First-principles data

[DFT-r2SCAN] Hf₃CoGe₃ (C2/m): volume of the unit cell = 471.8 Å³, number of atoms in the cell = 28